First-principles data

crystal  space group  theory  result
ZnPbO3  R32  DFT-LDA  cell volume V (hexagonal axes, Z = 6) 363.2 Å³; volume per atom 12.11 Å³
MgRh5  P-62m  HSE06 hybrid DFT  cell volume 83.14 Å³; number of formula units Z 1
Tl3CoCl5  I4/mcm  r2SCAN+U+rVV10  unit cell volume 980.3 Å³; number of formula units Z 4
SrNiRuGe2  I-4m2  r2SCAN+rVV10  cell volume (Z = 2) 182.7 Å³
C4H9NO2S  P-1  HSE06+D3  unit-cell volume 293.9 Å³; number of formula units Z 2
La6As3PSe2  C2/m  r2SCAN+SOC  volume of the conventional unit cell (Z = 2) 696.4 Å³; volume per atom 29.02 Å³
HfZr5Ga2O2  Amm2  r2SCAN meta-GGA  volume of the unit cell 336.7 Å³; number of atoms in the cell 20; volume per atom 16.84 Å³
HfPtS2Se2  Pm  rev-vdW-DF2  unit cell volume 129.7 Å³; number of atoms in the cell 6